First-principles data

trigonal HfS₃Se₅Zr₃ (#156) | MACE-MPA-0+D3(BJ) (machine-learned potential) | formation energy: -1.47 eV/atom
Ba2EuSbO6 (Fm-3m) | DFT-r2SCAN | sizes of spin moments (with spin-orbit coupling, Eu): 5.87 μB | net spin moment (with spin-orbit coupling): 5.97 μB per formula unit
monolayer MoSSe (S side down)/Td-MoTe₂ | r2SCAN+rVV10 with HSE06 band edges (remark: this method failed a lab check: a barrier's change between two contacts, against spectra) | electron barrier: 0.401 eV | hole barrier: 1.546 eV
tetragonal Co₂Ga₂IrMn₂Pd (#115) | DFT-PBEsol | volume: 12.8 Å³/atom
monoclinic C₂FeN₂S₂ (#12) | r2SCAN+rVV10 shifted to the HSE06 gap | refractive index at 589 nm (nearly perpendicular to the ab plane): 1.84 | refractive index at 589 nm (along b): 1.93 | refractive index at 589 nm (at 7° from a): 2.70
rhombohedral CdF₃Na (#161) | DFT-r2SCAN | formation energy: -2.66 eV/atom
3R-TaS2 (R3m) | vdW-DF3-opt2 | density: 7.07 g/cm³ | energy above competing phases: -3 meV/atom | states at Fermi level: 0.79 per eV per atom; vs observed: TaS2 (phase not stated): density = 6.86 g/cm³
tetragonal C₃NRu₄Ti₄ (#107) | HISS | density of states within about 0.4 eV of the Fermi level: 0.396 states/eV per atom